According to r2SCAN with spin–orbit coupling, NbCrF₆ (space group #2) has an anisotropy constant K of 0.51 MJ/m³ and a magnetocrystalline energy of 0.18 meV per magnetic atom.
At the r2SCAN with spin–orbit coupling level, AgKRbF₆ (space group #8) shows an anisotropy constant K of 0.19 MJ/m³ and a magnetocrystalline energy of 0.17 meV per magnetic atom.
At the r2SCAN with spin–orbit coupling level, IrZrCaO₆ (space group #163) shows an anisotropy constant K of 7.18 MJ/m³ and a magnetocrystalline energy of 5.4 meV per magnetic atom.
According to r2SCAN with spin–orbit coupling, FeAuAl2 (space group P4/mmm) has an anisotropy constant K of 0.68 MJ/m³ and a magnetocrystalline energy of 0.24 meV per magnetic atom.
According to r2SCAN with spin–orbit coupling, La12Co6Pd (space group Im-3) has an anisotropy constant K of 0.074 MJ/m³.
At the r2SCAN with spin–orbit coupling level, Fe₃V₂Ti (space group #123) shows an anisotropy constant K of -0.046 MJ/m³, a magnetocrystalline energy of -0.0045 meV per magnetic atom and a spin magnetization μ₀M of 0.30 T.
At the r2SCAN with spin–orbit coupling level, Ga₆Co₆Mg (space group #71) shows an anisotropy constant K of 0.93 MJ/m³, a magnetocrystalline energy of 0.17 meV per magnetic atom, an anisotropy field of 3.9 T, a dimensionless magnetic hardness (κ) of 1.78, a theoretical maximum energy product of 73 kJ/m³ and a spin magnetization μ₀M of 0.61 T.
At the r2SCAN with spin–orbit coupling level, Ir₂Fe (space group #12) shows an anisotropy constant K of 4.75 MJ/m³ and a magnetocrystalline energy of 1.2 meV per magnetic atom.
According to r2SCAN with spin–orbit coupling, stannite MnCu₂GeTe₄ has an anisotropy constant K of 0.12 MJ/m³ and a magnetocrystalline energy of 0.17 meV per magnetic atom.
At the r2SCAN with spin–orbit coupling level, Cu₃Pt₄Mn (space group #139) shows an anisotropy constant K of 0.62 MJ/m³ and a magnetocrystalline energy of 0.42 meV per magnetic atom.
At the r2SCAN with spin–orbit coupling level, SnV₂C (space group #166) shows an anisotropy constant K of 0.49 MJ/m³ and a magnetocrystalline energy of 0.084 meV per magnetic atom.
At the r2SCAN with spin–orbit coupling level, NiCo₅Fe₂ (space group #139) shows an anisotropy constant K of -0.67 MJ/m³, a magnetocrystalline energy of -0.046 meV per magnetic atom and a spin magnetization μ₀M of 2.03 T.
According to r2SCAN with spin–orbit coupling, Mn₂VTi (space group #123) has an anisotropy constant K of 0.075 MJ/m³, a magnetocrystalline energy of 0.0083 meV per magnetic atom, an anisotropy field of 0.88 T, a dimensionless magnetic hardness (κ) of 1.43, a theoretical maximum energy product of 9 kJ/m³ and a spin magnetization μ₀M of 0.21 T.
At the r2SCAN with spin–orbit coupling level, NiAs-type CrSe (space group P63/mmc) shows an anisotropy constant K of 0.22 MJ/m³, a magnetocrystalline energy of 0.052 meV per magnetic atom, an anisotropy field of 0.45 T, a dimensionless magnetic hardness (κ) of 0.43, a theoretical maximum energy product of 272 kJ/m³ and a spin magnetization μ₀M of 1.21 T.
At the r2SCAN with spin–orbit coupling level, V6MoRu5 (space group Cmmm) shows an anisotropy constant K of 0.0080 MJ/m³, a magnetocrystalline energy of 0.0014 meV per magnetic atom and a spin magnetization μ₀M of 0.22 T.
At the r2SCAN with spin–orbit coupling level, Ni7Pd5 (space group C2/m) shows an anisotropy constant K of 0.55 MJ/m³, a magnetocrystalline energy of 0.075 meV per magnetic atom, an anisotropy field of 2.4 T, a dimensionless magnetic hardness (κ) of 1.47, a theoretical maximum energy product of 64 kJ/m³ and a spin magnetization μ₀M of 0.57 T.